Compound; Symmetry; Theory; Unit cell volume [Å³]; Number of formula units Z
CsLiPb2Cl6; P4/mmm, No. 123; DFT-LDA; 332.9; 1